| Formula | Space group | Case | Functional | Remark | Result |
|---|---|---|---|---|---|
| ScPdAl | P-62m | - | r2SCAN | - | L* value 81; CIELAB a* 1; CIELAB yellow-blue coordinate b* 6; CIELAB chroma C* 6 |
| Rb2PoBr6 | I4/m | - | LDA | - | theoretical lowest direct band-gap energy E_dir 2.455 eV |
| lithium hexafluorostannate | P42/mnm | T = 300 K | r2SCAN | - | frequency at which the normalised accumulated lattice thermal conductivity for 100 nm crystallites reaches 50% 72 cm^-1; frequency at which the normalised accumulated lattice thermal conductivity for 100 nm crystallites reaches 90% 223 cm^-1 |
| alpha-germanium monotelluride | - | [11-20], [1-100] shear strain component = +5.4% | r2SCAN | - | softest optical mode frequency at q = 0 (negative if unstable) 95.07 cm^-1 |
| V5NiIr4 | P4/mmm | - | r2SCAN | - | ρ_calc 13.4 g/cm3 |
| CsZn4Sb3O12 | R3 | - | r2SCAN | - | Vzz at the Cs nucleus 4.61 ×10²¹ V/m²; EFG asymmetry (Cs) 0.00; Cs quadrupolar coupling constant CQ (absolute value) 0.383 MHz; highest-frequency Cs NQR line 0.082 MHz; Vzz at the Sb nucleus -4.90 ×10²¹ V/m²; EFG asymmetry (Sb) 0.83 |
| VIr3 (100)/Bi2TeO6 (010) interface | - | - | r2SCAN+rVV10 | - | shortest nearest-neighbor distance across the interface 1.77 angstrom; interface dipole potential step ΔV -0.156 eV |
| ordered SrZn2In1.5Ga0.5 | P-4m2 | - | r2SCAN | - | Sr 4d contribution to N(EF) in states per eV per Sr atom 0.46; Zn 3d contribution to N(EF) in states per eV per Zn atom 0.012; In 5s contribution to N(EF) in states per eV per In atom 0.048; In 5p contribution to N(EF) in states per eV per In atom 0.57; Ga 4s contribution to N(EF) in states per eV per Ga atom 0.083; Ga 4p contribution to N(EF) in states per eV per Ga atom 0.44 |
| RhPtGe2 | Pmn21 | - | r2SCAN | - | abs. cross section per particle volume (small sphere in water, 400–700 nm) 10 μm²/μm³; abs. cross section per particle volume (small sphere in water, 700–1350 nm) 3.2 μm²/μm³ |
| Y2NiRh4B4 | Fmmm | - | r2SCAN | - | imaginary part of the interband dielectric function at 0.5 eV 57; imaginary part of the interband dielectric function at 0.75 eV 27; imaginary part of the interband dielectric function at 1 eV 17; imaginary part of the interband dielectric function at 1.25 eV 23; imaginary part of the interband dielectric function at 1.5 eV 30; imaginary part of the interband dielectric function at 2 eV 20 |
| LaMn12 | I4/mmm | - | r2SCAN | doubtful | enthalpy of formation 0.05 eV atom⁻¹ |
| La2Pd4ZnGa3 | P-4m2 | - | r2SCAN | - | unscreened Drude plasma energy 4.20 eV; lowest of the three principal unscreened plasma energies 3.03 eV; lowest-energy plasmon 12.04 eV; localised surface plasmon Q factor (−ε1/ε2) for 633 nm light 0.52; fraction of incident sunlight absorbed by an opaque specimen 35 %; luminous transmittance of a 10 nm thick film 36 % |